Calculations on CaTi2O4 [Cmcm] with r²SCAN yield a conventional cell volume (Z = 4) of 299.0 Å³.